Simulation summary

With BEEF-vdW, we obtain for anti-CdI2-type dititanium oxide (+4.5% shear deformation between [11-20] and [1-100]) a density of states within about 0.2 eV of the Fermi level of 0.358 states/eV per atom, a mean Fermi velocity of 3.662 10⁵ m/s, an energy relative to the unstrained cell of 8.961 meV/atom and a shear stress of 5.161 GPa.

Calculations on triclinic SrV3B4O12 [P1] with PBEsol+U (remark: signs depend on the cell's orientation) yield a piezoelectric stress coefficient (e11) of -0.42 C/m², a piezoelectric stress coefficient (e12) of -0.62 C/m², a piezoelectric stress coefficient (e13) of -0.45 C/m², a piezoelectric stress coefficient (e14) of -0.02 C/m², a piezoelectric stress coefficient (e15) of 0.06 C/m² and a piezoelectric stress coefficient (e16) of -0.31 C/m².

Calculations on trigonal VSrTeO6 [P-31c] with DFT-r2SCAN yield a highest phonon frequency of 725 cm-1, a mean phonon frequency of 372 cm-1, a Debye temperature of the mean phonon frequency of 713 K, a widest phonon gap of 19 cm-1, a zero point energy of 69.2 meV/atom and an isochoric specific heat at 298 K of 0.462 J/(g K).

Calculations on Ca4AsSbO [I4mm] (-0.8% biaxial strain in the (100) plane) with DFT (LDA) yield a lowest optical phonon at the zone centre (negative if imaginary) of 91.66 cm⁻¹.

With r²SCAN+rVV10, we obtain for C10H12O4S [P21] a field gradient Vzz (S) of -1.22 ×10²¹ V/m², a field gradient's asymmetry (S) of 0.65, a quadrupole coupling size (S) of 2.05 MHz and a highest NQR line (S) of 1.09 MHz.

Calculations on SnBi4S7 [P-3m1] with r²SCAN+rVV10 yield a formation energy of -0.5 eV/atom.

Calculations on orthorhombic yttrium fluoride (101) on tetragonal SrZnF4(112) with r²SCAN+rVV10 with HSE06 band edges yield a valence offset (film less substrate) of -0.61 eV and a conduction offset (film less substrate) of 2.05 eV.

With DFT-r2SCAN, we obtain for rhombohedral Au8Ag6Pt [R-3] an absorption of a small sphere in water (400 to 700 nm) of 28 μm²/μm³ and an absorption of a small sphere in water (700 to 1350 nm) of 3.2 μm²/μm³.

With r²SCAN+rVV10, we obtain for rhombohedral Pt3CuO8 [R-3m] (T = 300 K) a median free path (heat carriers) of 110 nm, a median speed (heat carriers) of 3.0 km/s and a median lifetime (heat carriers) of 32 ps.

With DFT-r2SCAN, we obtain for the tetragonal Ga2Ca2Sr(100) surface [I4/mmm] (14.5 Å thick film) a work function of 2.7 eV.

With r²SCAN+rVV10, we obtain for C12H12N2O4 [P-1] a bulk over shear modulus of 2.16, a longitudinal sound speed of 4.67 km/s, a transverse sound speed of 2.50 km/s, a mean sound speed of 2.79 km/s, a Debye temperature of 400 K and a minimum lattice thermal conductivity of 1.2 W/(m K).

Calculations on cubic Si3Bi4 [P-43m] with WC yield a shear modulus (Hill average) of 17.60 GPa, a Young's modulus (Hill average) of 46.35 GPa, an elastic constant C11 of 60.21 GPa, an elastic constant C12 of 33.20 GPa, an elastic constant C44 of 21.01 GPa and a Poisson's ratio (Hill average) of 0.317.

With DFT-r2SCAN, we obtain for orthorhombic GaAu6Ag2 [Immm] a mean interband ε2 from 800 to 2500 nm of 42.

Calculations on rock salt yttrium bismuthide [Fm-3m] with r²SCAN+rVV10 yield a wavelength (dip in reflectance) of 410 nm and a reflectance (dip in reflectance) of 41 %.

Calculations on orthorhombic Sn3Ca2 [Cmce] with DFT-r2SCAN yield a plasma frequency of 4.13 eV, a rms Fermi velocity of 6.67 ×10⁵ m/s, a resistivity times mean free path of 21.0 ×10⁻¹⁶ Ω m², a lowest plasma frequency of 2.27 eV, a highest plasma frequency of 5.77 eV and a resistivity times mean free path along best axis of 12.1 ×10⁻¹⁶ Ω m².

With DFT-PBEsol, we obtain for BaSr2Mg [C2/m] a density of states within about 0.4 eV of the Fermi level of 1.182 states/eV per atom.

With DFT-r2SCAN, we obtain for monoclinic BeCd5S3Te3 [Cm] a formation energy of -0.7 eV/atom.

With r²SCAN+rVV10, we obtain for the interface between nickel monoaluminide (110) and MgB-terminated magnesium diboride (10−14) a work of separation of 2.34 J/m², a work of adhesion (at most twice the metal's surface energy) of 2.34 J/m², a contact angle of 80 degrees and a spacing of 1.71 Å.

With DFT-r2SCAN, we obtain for Mo6TmSe8 Chevrel phase an interband ε2 (3 eV) of 13 and an interband ε2 (5 eV) of 13.

With DFT-HSE06, we obtain for the rhombohedral ordered Cd0.8Zn0.2Se(11-20) surface [R3m] (Cd4ZnSe5-terminated, with Cd4ZnSe5 beneath, from the bulk band edges) a surface electron affinity of 4.6 eV.

With DFT-r2SCAN, we obtain for the 193Ir Mössbauer spectrum of Ni3Ir [Pmmn] an isomer shift against Ir metal (Ir) of 0.71 mm/s.

With r²SCAN+rVV10, we obtain for tetragonal ordered In0.5Al0.5Sb [P-4m2] a lowest optical vibration at Γ of 52 cm⁻¹, a highest vibration at Γ, with the longitudinal shift of 322 cm⁻¹ and a largest principal static permittivity of 13.8.

With DFT-r2SCAN, we obtain for tetragonal ordered Hf0.5Zr0.5SiO4 [I-4m2] a rms displacement at 298 K (Hf, c) of 0.049 Å, a rms displacement at 298 K (Hf, perpendicular to c) of 0.051 Å, a rms displacement at 298 K (Zr, c) of 0.049 Å, a rms displacement at 298 K (Zr, perpendicular to c) of 0.052 Å, a rms displacement at 298 K (Si, c) of 0.046 Å and a rms displacement at 298 K (Si, perpendicular to c) of 0.056 Å.

Calculations on hexagonal MgCaPH [P63mc] with MS-B86bl yield a formation energy of -0.8 eV/atom.